Computed values

Calculations on tetragonal UTcIr2 (P4/mmm, no. 123) with r2SCAN meta-GGA yield a cell volume V of 64.60 Å³ and a number of formula units Z of 1.

With r2SCAN meta-GGA, we obtain for triclinic Sr5Mo2N7 (P-1, no. 2) a cell volume V of 499.5 Å³ and a number of formula units Z of 2.

With GGA-PBEsol, we obtain for orthorhombic Ga4P2NAs (Ima2, no. 46) a cell volume V of 581.8 Å³ and a number of formula units Z of 4.

Calculations on rock-salt EuSe (Fm-3m) with r2SCAN meta-GGA yield a cell volume V (8 atoms) of 229.5 Å³ and a volume per atom of 28.69 Å³.

Calculations on InNa3O2 (Pmmm) with SevenNet-0 (machine-learned potential) yield a cell volume V (6 atoms) of 106.9 Å³.

With PBE+U, we obtain for monoclinic Co2Bi2Cr2O9 (P2_1/c, no. 14) a cell volume V (Z = 2) of 424.5 Å³.

With HSE06+D3, we obtain for CdI2-type SiS2 (P-3m1) a cell volume V (3 atoms) of 54.89 Å³ and a volume per atom of 18.30 Å³.

With PET-OMAD-S (machine-learned potential), we obtain for tetragonal SnSi5N8 (I-4, no. 82) a cell volume V of 293.1 Å³ and a number of formula units Z of 2.